DFT results

- tetragonal K2PdCl4(201) deposited on tetragonal AlInAs2(100) [zincblende (110)]: r²SCAN+rVV10 with HSE06 band edges valence offset (film less substrate) -2.61 eV, conduction offset (film less substrate) -0.96 eV
- YScSbSe (space group R3m, No. 160): r²SCAN+rVV10 field gradient Vzz (Sb) -0.57 ×10²¹ V/m², field gradient's asymmetry (Sb) 0.00, quadrupole coupling size (Sb) 7.45 MHz, highest NQR line (Sb) 2.23 MHz, field gradient Vzz (Se) -1.97 ×10²¹ V/m², field gradient's asymmetry (Se) 0.00
- orthorhombic Zr3AlN(001)/hcp Er(10-11) interface: r²SCAN+rVV10 work of separation 2.68 J/m², shortest distance across 2.94 Å, contact potential 0.60 eV
- Na3Cr(BO3)(PO4) (space group P21/m, No. 11): r²SCAN+U hole mass (at 2° from [10−1]) 15 m_e, hole mass (at 27° from [101]) 38 m_e